hybrid DFT (HSE06) run on tetragonal MgSnN2 [#115] finished: magnetic moment = 0.00 μB per formula unit